Simulation summary

| Formula | Symmetry | System | Method | Starting DFT+U (r2SCAN+U) gap for G0W0 [eV] |
|---|---|---|---|---|
| Na1 O4 V2 | C2/c | start: r²SCAN+U | DFT (r2SCAN+U) | 0.49 |